DFT results

compound & space group & case & functional & result \\
\hline
Na$_{2}$CaCdAs$_{2}$ & Pmc2$_{1}$, orthorhombic & - & DFT (r2SCAN) & electron effective mass along the a axis 0.094 m_e; electron mass parallel to the c-axis 0.11 m_e; electron mass parallel to the b-axis 0.13 m_e \\
Rb$_{2}$GeClI$_{2}$Br & Immm, orthorhombic & - & PET-MAD-S 1.6 (machine-learned potential) & polycrystalline shear modulus in the Voigt-Reuss-Hill approximation 7.62 GPa; modulus of elasticity (Hill average) 19.92 GPa; highest Γ-point phonon frequency of the simulation cell 115.3 cm^-1; ν$_{H}$ 0.307; speed of sound (longitudinal, polycrystalline) 2.670 km/s; transverse elastic wave velocity in the polycrystal 1.408 km/s \\
BaAl2Se4 & Cccm & (011) surface, ending in 2 Se over BaAl2, from the bulk band edges & hybrid DFT (HSE06) & surface electron affinity χ 2.66 eV \\
Ca$_{2}$La$_{3}$Sb$_{3}$ & P6$_{3}$/mcm, hexagonal & - & r2SCAN+rVV10 & worst-axis ρ$_{0λ}$ 88.1 ×10⁻¹⁶ Ω m²; current spin polarization 33 % \\
C$_{9}$H$_{10}$N$_{4}$S$_{2}$ & P-1, triclinic & - & r2SCAN+rVV10 & mean atomic volume 10.3 Å3/atom \\
MgPdO$_{3}$ & R3c, rhombohedral & - & DFT (r2SCAN) & single-crystal elastic constant C11 307 GPa; single-crystal elastic constant C12 127 GPa; single-crystal elastic constant C13 138 GPa; single-crystal elastic constant C33 262 GPa; single-crystal elastic constant C44 129 GPa; single-crystal elastic constant C14 -21.0 GPa \\
ScZrRuCo & F-43m, cubic & - & RPA@r2SCAN & heat of formation -0.51 eV atom⁻¹ \\
TlBaVO$_{4}$ & Pnma, orthorhombic & - & DFT (r2SCAN) & B/G 2.95; longitudinal sound velocity v$_{L}$ 3.53 km/s; transverse sound velocity 1.71 km/s; Debye velocity 1.92 km/s; T$_{D}$ 220 K; lower limit of lattice thermal conductivity 0.57 W/m·K \\